Computed values

Calculations on Al2Pd3Y3 (P6_3/mcm) with DFT (r2SCAN) yield a field gradient Vzz (Y) of 2.15 ×10²¹ V/m², a field gradient's asymmetry (Y) of 0.91, a field gradient Vzz (Pd) of 12.9 ×10²¹ V/m², a field gradient's asymmetry (Pd) of 0.06, a quadrupole coupling size (Pd) of 206 MHz and a highest NQR line (Pd) of 61.6 MHz.

With DFT (r2SCAN), we obtain for CrRh4ZnGa2 (P4/mmm) a field gradient Vzz (Cr) of 1.06 ×10²¹ V/m², a field gradient's asymmetry (Cr) of 0.22, a quadrupole coupling size (Cr) of 3.83 MHz, a highest NQR line (Cr) of 1.93 MHz, a field gradient Vzz (Rh) of 2.70 ×10²¹ V/m² and a field gradient's asymmetry (Rh) of 0.61.